Simulation summary

Compound, Symmetry, Method, Electronic density of states N(E_F) with SO coupling [per eV per atom]
Hf4CTe5, "C2/m, no. 12", r2SCAN meta-GGA, 0.49